Ga2Sr3S6 (No. 139)
functional: vdW-DF
heat of formation: -1.62 eV atom⁻¹

Mg3Ta6O11 (P-3m1)
functional: DFT (r2SCAN)
volume per atom: 11.8 Å^3/atom

Mg2IrZn3 (R-3m)
functional: DFT (r2SCAN)
remark: metallic, and in good metals electrons carry most of the heat
ratio of bulk modulus to shear modulus: 1.72
vl: 5.07 km/s
transverse wave speed cT: 2.91 km/s
average sound velocity: 3.23 km/s
Debye characteristic temperature: 384 K
theoretical minimum κL: 0.97 W/m-K

Zn5Co4 (No. 139), double counting: fixed, bands: r2scan, kelvin: 600
functional: r2SCAN+DMFT at 600 K with a fixed double counting, paramagnetic
energy gap from paramagnetic DMFT: 0.0 eV
DMFT long-time local moment along one axis in the paramagnetic state, maximum over sites: 0.67 μB
largest DMFT instantaneous on-site magnetic moment (z component): 1.48 μB

GaSc5Te4 (No. 87), at 1 GPa
functional: DFT (r2SCAN)
calculated energy band gap: 0.00 eV

CaIr12B6 (R-3m)
functional: DFT (r2SCAN)
real part of the dielectric constant at a wavelength of 633 nm: 2.7
imaginary part of the dielectric function at 633 nm: 28

NiIrSn2 (Pnnm), 193Ir Mössbauer spectrum
functional: DFT (r2SCAN)
Ir isomer shift δ (vs. Ir metal): -0.03 mm/s

Cu4PtLa2Ge3 (No. 115)
functional: DFT (r2SCAN)
copper 3d occupation number per atom: 9.7
centroid of the occupied Cu 3d PDOS (EF = 0): -3.24 eV
germanium 4s occupation number per atom: 1.5
centroid of the occupied Ge 4s PDOS (EF = 0): -8.72 eV
germanium 4p occupation number per atom: 3.2
centroid of the occupied Ge 4p PDOS (EF = 0): -2.89 eV

Rh2Co3Ca2B4 (No. 69)
functional: DFT (r2SCAN)
spectral reflectance R(λ) at 450 nm: 47 %
spectral reflectance R(λ) at 550 nm: 53 %
spectral reflectance R(λ) at 633 nm: 55 %
spectral reflectance R(λ) at 650 nm: 55 %

Ca5Ag2Sn (I4/mcm)
functional: DFT (r2SCAN)
N(EF): 0.45 per eV per atom

Ag2GeTeS2 (No. 36)
functional: DFT (r2SCAN)
heat of formation: -0.22 eV atom⁻¹

Rh5CoMo2 (No. 38)
functional: DFT (r2SCAN)
4d-projected local density of states at the Fermi level per eV per molybdenum atom: 0.76
3d-projected local density of states at the Fermi level per eV per cobalt atom: 0.64
4d-projected local density of states at the Fermi level per eV per rhodium atom: 0.60

MnSrCs2Cl6 (No. 225)
functional: r2SCAN+U+rVV10 shifted to the HSE06 gap
direct optical absorption onset E_onset at 10 μm⁻¹: 6.53 eV
direct optical absorption coefficient α at λ = 589 nm: 0.00 per μm
ideal solar cell efficiency η (thickness L = 0.5 μm, direct absorption): 0.0 %

CuRhMo2 (No. 47)
functional: PBEsol+SOC
electronic density of states near the Fermi level (within about 0.2 eV): 0.671 states/eV per atom
avg. Fermi velocity vF: 4.479 10⁵ m/s

TlHoSiS4 (P21/m)
functional: r2SCAN+rVV10
mean net atomic charge of Tl from Bader analysis: 0.71 e
mean net atomic charge of Ho from Bader analysis: 1.99 e
mean net atomic charge of Si from Bader analysis: 2.71 e
mean net atomic charge of S from Bader analysis: -1.35 e

HfNa2O3 (No. 12)
functional: r2SCAN+rVV10
calculated energy band gap: 5.46 eV

LiPtPd2 (P4/mmm)
functional: MS-PBEl
heat of formation: -0.32 eV atom⁻¹

amorphous Si–B–Mg–O–N (32.5 at.% Si, 5.3 at.% B, 3.3 at.% Mg, 24.1 at.% O and 34.7 at.% N)
functional: r2SCAN+rVV10
remark: a learned potential made the glass
high-frequency dielectric constant: 3.23
static dielectric constant (electronic + ionic): 6.77

MgLiBrCl2 (No. 11)
functional: r2SCAN+rVV10
electric field gradient (EFG) Vzz at lithium nuclei: 0.03 ×10²¹ V/m²
ηQ(Li): 0.03
modulus of the lithium nuclear quadrupole coupling e²Qq/h: 0.029 MHz
highest-frequency Li NQR line: 0.014 MHz
electric field gradient (EFG) Vzz at magnesium nuclei: -0.48 ×10²¹ V/m²
ηQ(Mg): 0.66

CePO4 (P21/c)
functional: r2SCAN+U
C44: 51.2 GPa
C55: 47.4 GPa
C66: 47.0 GPa
C15: -1.2 GPa
C25: -16.4 GPa
C35: -15.6 GPa

Pt2Rh4Sc2B (No. 139), (101) face, 18.4 Å film
functional: hybrid DFT (HSE06)
calculated energy band gap: 0.00 eV

SrSb2F12 (No. 2), hole carriers
functional: r2SCAN with spin–orbit coupling
remark: The holes are so heavy that they may hop rather than move in bands, which the calculation assumes
Seebeck coefficient at 600 K and a carrier concentration of 1e+18 cm⁻³: 885 μV/K
Seebeck coefficient at 600 K and a carrier concentration of 1e+19 cm⁻³: 686 μV/K
Seebeck coefficient at 600 K and a carrier concentration of 1e+20 cm⁻³: 488 μV/K
Seebeck coefficient at 600 K and a carrier concentration of 1e+21 cm⁻³: 291 μV/K

PtGeSb (P21/c)
functional: DFT (r2SCAN)
antimony 5s occupation number per atom: 1.7
centroid of the occupied Sb 5s PDOS (EF = 0): -9.67 eV
antimony 5p occupation number per atom: 3.2
centroid of the occupied Sb 5p PDOS (EF = 0): -3.58 eV

film of AlTaO4(010) on HgCdTe2(001) [zincblende (100)]
functional: r2SCAN+rVV10 with HSE06 band edges
band offset VBM(AlTaO4) − VBM(HgCdTe2): -1.99 eV
band offset CBM(AlTaO4) − CBM(HgCdTe2): 2.56 eV

Na2CuV2O4F6·2H2O (No. 14)
functional: r2SCAN shifted to the HSE06 gap
RI at 589 nm (8° from the c axis): 1.59
n(589 nm) nearly ⊥ bc: 1.74
index of refraction along b at a wavelength of 589 nm: 1.85

NbInBa4O8 (No. 65), electrons as charge carriers
functional: HSE06 with spin–orbit coupling
maximum PF/τ at 300 K with a Seebeck coefficient of at least 100 μV/K in magnitude: 5.2 ×10¹⁰ W/(m K² s)

Zn3Hg2Se4Te (No. 160), (010) face, 4.2 Å film
functional: r2SCAN+D4
surface ionization potential: 5.76 eV

CrNi12Ga3 (P4/mmm)
functional: DFT (r2SCAN)
mean net atomic charge of Cr from Bader analysis: 0.87 e
mean net atomic charge of Ni from Bader analysis: -0.18 e
mean net atomic charge of Ga from Bader analysis: 0.45 e

KHCO3 (No. 14)
functional: r2SCAN+rVV10
C44: 10.0 GPa
C55: 24.5 GPa
C66: 12.6 GPa
C15: -9.2 GPa
C25: -7.7 GPa
C35: -23.2 GPa

NpSc2Rb2Se6 (No. 12)
functional: r2SCAN+rVV10
net spin moment: 0.00 μB per atom

Sc3PSe2 (No. 15)
functional: DFT (PBEsol)
electronic density of states near the Fermi level (within about 0.4 eV): 0.435 states/eV per atom

Al4PdNiY2 (No. 38)
functional: DFT (r2SCAN)
unscreened Drude plasma energy: 3.80 eV
lowest principal unscreened plasma frequency: 2.72 eV
lowest plasmon excitation energy: 14.76 eV
Q_LSP (−ε′/ε″) at 633 nm: 0.16
fraction of incident sunlight absorbed by an opaque specimen: 44 %
visible light transmission (VLT) through a 10 nm film: 25 %